1. tetragonal Zr₂CoGa₈ [P4/mmm]: r2SCAN single-crystal elastic constant C11 190 GPa, single-crystal elastic constant C12 66.2 GPa, single-crystal elastic constant C13 75.5 GPa, single-crystal elastic constant C33 197 GPa, single-crystal elastic constant C44 46.8 GPa, single-crystal elastic constant C66 50.3 GPa
2. triclinic NH₄Ge₃O₄(BO₄) [P1̄]: r2SCAN single-crystal elastic constant C45 -2.9 GPa, single-crystal elastic constant C46 -2.0 GPa, single-crystal elastic constant C56 9.0 GPa
3. Co2Ni6Ir [C2/m]: r2SCAN single-crystal elastic constant C44 164 GPa, single-crystal elastic constant C55 95.5 GPa, single-crystal elastic constant C66 148 GPa, single-crystal elastic constant C15 27.7 GPa, single-crystal elastic constant C25 20.9 GPa, single-crystal elastic constant C35 -37.8 GPa
4. C12H13NOS [P21]: r2SCAN+rVV10 single-crystal elastic constant C11 16.8 GPa, single-crystal elastic constant C12 8.5 GPa, single-crystal elastic constant C13 10.3 GPa, single-crystal elastic constant C22 12.4 GPa, single-crystal elastic constant C23 6.8 GPa, single-crystal elastic constant C33 17.6 GPa
5. orthorhombic ScPt₂Si [Cmcm]: r2SCAN single-crystal elastic constant C11 240 GPa, single-crystal elastic constant C12 165 GPa, single-crystal elastic constant C13 143 GPa, single-crystal elastic constant C22 264 GPa, single-crystal elastic constant C23 93.5 GPa, single-crystal elastic constant C33 409 GPa
6. Ni9RuGa2 [P4/mmm]: r2SCAN single-crystal elastic constant C11 284 GPa, single-crystal elastic constant C12 165 GPa, single-crystal elastic constant C13 168 GPa, single-crystal elastic constant C33 272 GPa, single-crystal elastic constant C44 129 GPa, single-crystal elastic constant C66 129 GPa
7. Ag5Cl5F2 [C2/m]: r2SCAN single-crystal elastic constant C44 6.7 GPa, single-crystal elastic constant C55 6.9 GPa, single-crystal elastic constant C66 14.4 GPa, single-crystal elastic constant C15 10.3 GPa, single-crystal elastic constant C25 10.1 GPa, single-crystal elastic constant C35 6.0 GPa
8. triclinic La₄Zr₃O₁₂ [P1̄]: r2SCAN single-crystal elastic constant C24 3.4 GPa, single-crystal elastic constant C25 1.2 GPa, single-crystal elastic constant C26 -9.8 GPa, single-crystal elastic constant C34 6.1 GPa, single-crystal elastic constant C35 19.3 GPa, single-crystal elastic constant C36 -10.2 GPa
9. monoclinic Ba₈IrAu₂ [C2/m]: r2SCAN single-crystal elastic constant C44 8.6 GPa, single-crystal elastic constant C55 10.2 GPa, single-crystal elastic constant C66 7.4 GPa, single-crystal elastic constant C15 0.8 GPa, single-crystal elastic constant C25 0.4 GPa, single-crystal elastic constant C35 1.7 GPa
10. triclinic C₂₄H₁₆HgMn₂N₄S₆Sb₂ [P1̄]: r2SCAN+rVV10 single-crystal elastic constant C45 4.2 GPa, single-crystal elastic constant C46 0.0 GPa, single-crystal elastic constant C56 -1.1 GPa
11. triclinic C₂₆H₂₄MnN₆O₂S₂ [P1̄]: r2SCAN+rVV10 single-crystal elastic constant C44 11.4 GPa, single-crystal elastic constant C55 7.0 GPa, single-crystal elastic constant C66 6.4 GPa, single-crystal elastic constant C14 0.6 GPa, single-crystal elastic constant C15 0.7 GPa, single-crystal elastic constant C16 1.1 GPa
12. tetragonal Mn₃GeC [I4/mcm]: r2SCAN single-crystal elastic constant C11 340 GPa, single-crystal elastic constant C12 70.3 GPa, single-crystal elastic constant C13 38.3 GPa, single-crystal elastic constant C33 315 GPa, single-crystal elastic constant C44 67.5 GPa, single-crystal elastic constant C66 71.9 GPa
13. orthorhombic Nb₄W₃Rh [Pmmm]: r2SCAN single-crystal elastic constant C11 378 GPa, single-crystal elastic constant C12 175 GPa, single-crystal elastic constant C13 171 GPa, single-crystal elastic constant C22 351 GPa, single-crystal elastic constant C23 190 GPa, single-crystal elastic constant C33 358 GPa
14. monoclinic zinc orthotellurate [C2/c]: r2SCAN single-crystal elastic constant C11 220 GPa, single-crystal elastic constant C12 103 GPa, single-crystal elastic constant C13 104 GPa, single-crystal elastic constant C22 261 GPa, single-crystal elastic constant C23 114 GPa, single-crystal elastic constant C33 253 GPa
15. triclinic C₆H₄AgN₅ [P1̄]: r2SCAN+rVV10 single-crystal elastic constant C11 41.5 GPa, single-crystal elastic constant C12 12.4 GPa, single-crystal elastic constant C13 18.4 GPa, single-crystal elastic constant C22 26.1 GPa, single-crystal elastic constant C23 30.2 GPa, single-crystal elastic constant C33 55.8 GPa
16. cubic CuZnCr₄Te₈ [F4̄3m]: r2SCAN+rVV10 single-crystal elastic constant C11 93.4 GPa, single-crystal elastic constant C12 46.9 GPa, single-crystal elastic constant C44 23.1 GPa
17. triclinic La₂Cu₂O₅ [P1̄]: r2SCAN single-crystal elastic constant C44 56.8 GPa, single-crystal elastic constant C55 62.7 GPa, single-crystal elastic constant C66 54.9 GPa, single-crystal elastic constant C14 0.9 GPa, single-crystal elastic constant C15 10.6 GPa, single-crystal elastic constant C16 -2.2 GPa
18. tetragonal BaLaSe₂F [P4/nmm]: r2SCAN+rVV10 single-crystal elastic constant C11 92.9 GPa, single-crystal elastic constant C12 36.1 GPa, single-crystal elastic constant C13 35.1 GPa, single-crystal elastic constant C33 64.1 GPa, single-crystal elastic constant C44 3.0 GPa, single-crystal elastic constant C66 36.8 GPa
19. monoclinic Mg₄RhAu [C2/m]: r2SCAN single-crystal elastic constant C46 1.0 GPa
20. rhombohedral ZnSn(BO₃)₂ [R3̄]: r2SCAN single-crystal elastic constant C11 352 GPa, single-crystal elastic constant C12 133 GPa, single-crystal elastic constant C13 100 GPa, single-crystal elastic constant C33 212 GPa, single-crystal elastic constant C44 57.2 GPa, single-crystal elastic constant C14 14.5 GPa
21. Ta4Nb3 [R-3m]: r2SCAN single-crystal elastic constant C11 264 GPa, single-crystal elastic constant C12 156 GPa, single-crystal elastic constant C13 155 GPa, single-crystal elastic constant C33 261 GPa, single-crystal elastic constant C44 54.6 GPa, single-crystal elastic constant C14 -3.7 GPa
22. tetragonal MgPtAu₂ [P4/mmm]: r2SCAN single-crystal elastic constant C11 214 GPa, single-crystal elastic constant C12 114 GPa, single-crystal elastic constant C13 133 GPa, single-crystal elastic constant C33 214 GPa, single-crystal elastic constant C44 82.3 GPa, single-crystal elastic constant C66 45.1 GPa
23. triclinic SrCuF₆ [P1̄]: r2SCAN single-crystal elastic constant C11 108 GPa, single-crystal elastic constant C12 42.5 GPa, single-crystal elastic constant C13 29.0 GPa, single-crystal elastic constant C22 66.2 GPa, single-crystal elastic constant C23 50.9 GPa, single-crystal elastic constant C33 85.9 GPa
24. trigonal ZrRh₂In₂ [P3̄m1]: r2SCAN single-crystal elastic constant C11 197 GPa, single-crystal elastic constant C12 112 GPa, single-crystal elastic constant C13 102 GPa, single-crystal elastic constant C33 213 GPa, single-crystal elastic constant C44 46.9 GPa, single-crystal elastic constant C14 4.0 GPa
25. orthorhombic BiMg₂VO₆ [Pnma]: r2SCAN single-crystal elastic constant C11 111 GPa, single-crystal elastic constant C12 41.1 GPa, single-crystal elastic constant C13 51.7 GPa, single-crystal elastic constant C22 236 GPa, single-crystal elastic constant C23 51.3 GPa, single-crystal elastic constant C33 184 GPa
26. monoclinic LiBa₂B₅O₁₀ [P2₁/m]: r2SCAN single-crystal elastic constant C44 30.4 GPa, single-crystal elastic constant C55 25.7 GPa, single-crystal elastic constant C66 45.0 GPa, single-crystal elastic constant C15 1.7 GPa, single-crystal elastic constant C25 -3.4 GPa, single-crystal elastic constant C35 12.9 GPa
27. Ga2TeSeS [Cc]: r2SCAN+rVV10 single-crystal elastic constant C11 54.4 GPa, single-crystal elastic constant C12 15.0 GPa, single-crystal elastic constant C13 24.9 GPa, single-crystal elastic constant C22 41.4 GPa, single-crystal elastic constant C23 33.5 GPa, single-crystal elastic constant C33 105 GPa
28. Y4CO3 [P2/c]: r2SCAN single-crystal elastic constant C11 276 GPa, single-crystal elastic constant C12 82.6 GPa, single-crystal elastic constant C13 91.5 GPa, single-crystal elastic constant C22 273 GPa, single-crystal elastic constant C23 85.1 GPa, single-crystal elastic constant C33 276 GPa
29. monoclinic La₃MnGa₃ [C2/m]: r2SCAN single-crystal elastic constant C46 0.5 GPa
30. Ba2CuWO6 [C2/m]: r2SCAN single-crystal elastic constant C44 22.0 GPa, single-crystal elastic constant C55 45.2 GPa, single-crystal elastic constant C66 50.0 GPa, single-crystal elastic constant C15 4.4 GPa, single-crystal elastic constant C25 -6.7 GPa, single-crystal elastic constant C35 0.8 GPa
31. monoclinic strontium hafnium sulfide [C2/m]: r2SCAN single-crystal elastic constant C44 36.3 GPa, single-crystal elastic constant C55 30.3 GPa, single-crystal elastic constant C66 32.4 GPa, single-crystal elastic constant C15 11.0 GPa, single-crystal elastic constant C25 7.5 GPa, single-crystal elastic constant C35 27.9 GPa
32. triclinic K₄ZnO₃ [P1̄]: r2SCAN single-crystal elastic constant C45 3.1 GPa, single-crystal elastic constant C46 0.4 GPa, single-crystal elastic constant C56 0.3 GPa